We ran r²SCAN on CrMnMoV in F4̄3m, no. 216 and found that its electronic density of states at the Fermi level N(E_F) is 0.64 per eV per atom.